Calculated properties

| Crystal | Space group | Theory | Remark | Result |
|---|---|---|---|---|
| rhombohedral SrYCo14Ni3 | R3m | DFT (PBE) | another spin order may be lower | total spin moment per formula unit 22.72 μB |
| hexagonal La3CoGaS7 | P63 | r2SCAN meta-GGA | - | net moment m per formula unit 0.00 Bohr magnetons |
| orthorhombic TaVO4 | P21212 | r2SCAN+rVV10 | - | net magnetic moment 0.00 μB/formula unit |
| cubic LiTa3Os4 | Im-3m | r2SCAN meta-GGA | - | magnetic moment per formula unit 0.00 μB |
| hexagonal CuSe | P63mc | r2SCAN meta-GGA | - | total spin moment per formula unit 0.00 μB |
| half-Heusler TiNiSb | - | rev-vdW-DF2 | - | total magnetic moment 0.00 μB per formula unit |
| rhombohedral YScSe2 | R-3m | r2SCAN meta-GGA | - | magnetic moment 0.00 μB per formula unit |
| Cu2ZnSnO4 | P-3m1 | DFT-LDA | doubtful | magnetic moment per formula unit 0.50 μB |
| orthorhombic AcRhO3 | Pnma | r2SCAN meta-GGA | - | total magnetic moment 0.00 μB/formula unit |
| hexagonal Mn4GaAlN2 | P-6m2 | DFT (PBEsol) | another spin order may be lower | total magnetic moment 6.13 μB per formula unit |
| orthorhombic VCrFe14 | Cmmm | r2SCAN meta-GGA | - | magnetic moment 30.69 μB/formula unit |
| rhombohedral BaPbLa2Ni2Ru2O12 | R-3 | r2SCAN meta-GGA | the magnetic order is undecided | net moment m per formula unit 3.0 Bohr magnetons |
| orthorhombic LuIrGe2 | Immm | r2SCAN meta-GGA | - | magnetic moment per formula unit 0.00 μB |
| monoclinic CdMnSe2 | Pm | rSCAN | - | magnetic moment 0.00 μB per formula unit |
| Tl2HgSnSe4 | I-42m | r2SCAN meta-GGA | - | total magnetic moment 0.00 μB/formula unit |
| cubic FeNi7 | Fm-3m | r2SCAN meta-GGA | - | total magnetic moment 8.14 μB per formula unit |
| orthorhombic Co6Fe3Al2In | Immm | r2SCAN meta-GGA | another spin order may be lower | magnetic moment 15.44 μB per formula unit |
| ZrCo5 | Cmmm | PBEsol+SOC | another spin order may be lower | total spin moment 5.35 μB per formula unit |
| cubic Sr4HfGe3O12 | Im-3m | r2SCAN meta-GGA | - | total spin moment per formula unit 0.00 μB |
| triclinic HgGeMoBr6 | P-1 | r2SCAN+rVV10 | - | total spin moment per formula unit 0.00 μB |
| rhombohedral RuAuF6 | R-3 | DFT-LDA | - | magnetic moment per formula unit 2.90 μB |
| tetragonal La2ZnO4 | P42/ncm | r2SCAN meta-GGA | - | magnetic moment per formula unit 0.00 μB |
| hexagonal Li3La3RuPd2 | P-62m | BEEF-vdW | - | net magnetic moment 0.00 μB per formula unit |
| BaPbHf2O6 | Imm2 | HSE06 hybrid DFT | - | magnetic moment 0.00 μB/formula unit |
| tetragonal Zr2AgCd | P4mm | r2SCAN meta-GGA | - | net moment 0.00 μB/formula unit |
| InBr | Cmcm | optB86b-vdW | - | total magnetic moment 0.00 μB per formula unit |
| orthorhombic K2Pd3O4 | Fddd | r2SCAN+rVV10 | - | magnetic moment 0.00 μB per formula unit |
| monoclinic AgCuCr2O4 | C2/m | r2SCAN meta-GGA | another spin order may be lower | magnetic moment per formula unit 6.0 μB |
| monoclinic Pb7CuSn24Te32 | Cm | HSEsol | - | net moment m per formula unit 0.00 Bohr magnetons |
| CsCu3TiS4 | C222 | r2SCAN+rVV10 | - | total spin moment 0.00 μB/formula unit |
| tetragonal MgIn2SnN4 | I-42m | r2SCAN meta-GGA | - | total spin moment per formula unit 0.00 μB |
| cubic Sr2MnFeO6 | Fm-3m | r2SCAN+U | - | total magnetic moment 7.59 μB/formula unit |